According to r2SCAN, Ni5AuZn6 [Cmmm] has an interband ε2 (3 eV) of 8.3 and an interband ε2 (5 eV) of 6.4. At the r2SCAN level, Mg8In2Sb [C2/m] shows a reflectance (450 nm) of 80 %, a reflectance (550 nm) of 78 %, a reflectance (633 nm) of 78 % and a reflectance (650 nm) of 79 %. At the r2SCAN+U level, GdCrF6 [R-3] shows a net moment of 0.5 μB per atom. According to HSEsol, In2PdNi [P4/mmm] (remark: without LO-TO splitting) has a top optical phonon of 198 cm⁻¹.